First-principles data

At the PBEsol+DMFT level, a (110) slab of WMo2Cr (No. 216) (6.5 Å thick) shows an electronic specific-heat coefficient γ of 21.460 mJ/(mol K²).

According to PBEsol+DMFT, Nb2InO6 (No. 12) (at 8 gigapascals) has an electronic specific-heat coefficient γ of 15.471 mJ/(mol K²).

At the PBEsol+DMFT level, CoNi4Cu3 (No. 156) (using the CoAg4Cu3 cell parameters) shows an electronic specific-heat coefficient γ of 96.64 mJ/(mol K²).

According to PBEsol+DMFT, CoNi2Pd (No. 123) has an electronic specific-heat coefficient γ of 99.96 mJ/(mol K²).

According to PBEsol+DMFT, Co2AlSi (No. 225) has an electronic specific-heat coefficient γ of 22.108 mJ/(mol K²).

At the PBEsol+DMFT level, Co3AgCu4 (Pmm2) (on the lattice of Pt3AgCu4) shows an electronic specific-heat coefficient γ of 161.60 mJ/(mol K²).

At the PBEsol+DMFT level, TiWCr2 (No. 225) shows an electronic specific-heat coefficient γ of 13.332 mJ/(mol K²).

According to PBEsol+DMFT, Nb2WGe2 (No. 127) has an electronic specific-heat coefficient γ of 7.650 mJ/(mol K²).